First-principles data

tetragonal cesium metaphosphate (P-42_1c) (temperature: 300) was studied in Boltzmann equation in r2SCAN, where its mean relative phonon linewidth at room temperature (BTE, r2SCAN) equals 8.90 %. Within Boltzmann equation in r2SCAN, orthorhombic Mn3GeO8 (Cmmm) (temperature: 300) is found to have a mean relative phonon linewidth at room temperature (BTE, r2SCAN) of 0.76 % and a proportion of κL due to wave-like phonon tunnelling at room temperature (Boltzmann equation, r2SCAN) of 0.97 %. cubic Pb3SrSe4 (Pm-3m) (temperature: 300) was studied in Boltzmann equation in r2SCAN+rVV10, where its mean relative phonon linewidth at room temperature (BTE, r2SCAN) equals 9.93 %.